## kagome-staircase Ni3O8V2
PBE+D3 results
remark: D3 may have made this false
volume of the unit cell: 549.6 Å³
number of formula units Z: 4
volume per atom: 10.57 Å³

## CaDy16S18Se9Zr (space group P1, no. 1)
DFT (r2SCAN) results
unit cell volume: 1219 Å³
number of atoms in the cell: 45

## La4SiO2 (space group R-3m)
r2SCAN+rVV10 results
cell volume V (hexagonal axes): 500.2 Å³
number of atoms in the cell: 21
volume per atom: 23.82 Å³

## NaBaBi (space group P-62m)
r2SCAN+rVV10 results
unit cell volume: 328.1 Å³
number of formula units Z: 3

## NbMo3 (space group Immm)
DFT (PBEsol) results
cell volume (8 atoms): 126.3 Å³
volume per atom: 15.78 Å³

## AlAsO4 (space group I4_1/amd, no. 141)
vdW-DF-cx results
conventional cell volume (24 atoms): 243.8 Å³

## Cs2Na2SeTe (space group P4mm, no. 99)
r2SCAN0 results
cell volume (6 atoms): 220.8 Å³
volume per atom: 36.79 Å³

## HfPtS4 (space group P2/m, no. 10)
SevenNet-l3i5+D3(BJ) (machine-learned potential) results
volume of the unit cell (6 atoms): 116.3 Å³

## Ga2InSrZn (space group C2, no. 5)
DFT (r2SCAN) results
volume of the conventional unit cell: 222.7 Å³
number of atoms in the cell: 10
volume per atom: 22.27 Å³

## zinc-blende BeSe (space group F-43m, no. 216)
DFT (LDA) results
cell volume: 131.9 Å³
number of formula units Z: 4
volume per atom: 16.49 Å³

## AlF6Sb (space group R-3, no. 148)
DFT (PBEsol) results
unit cell volume (hexagonal axes): 342.1 Å³
number of formula units Z: 3

## O4Sc2Zn (space group Fd-3m, no. 227)
DFT (PBEsol) results
conventional cell volume (56 atoms): 657.0 Å³
volume per atom: 11.73 Å³

## Ni6GeSi2 (space group P-6)
SevenNet-l3i5 (machine-learned potential) results
remark: doubtful: it relaxed to a cell whose proportions differ from the given one's by over 8%
cell volume V: 103.6 Å³
number of formula units Z: 1

## BaH6Zn2 (space group C2/m, no. 12)
DFT (r2SCAN) results
unit cell volume: 225.0 Å³
number of atoms in the cell: 18
volume per atom: 12.50 Å³

## GaO3Ti (space group R3c, no. 161)
SevenNet-l3i5 (machine-learned potential) results
volume of the conventional unit cell (hexagonal axes): 317.6 Å³
number of atoms in the cell: 30

## CdInSr (space group C2/m, no. 12)
vdW-DF-cx results
cell volume V (Z = 4): 341.7 Å³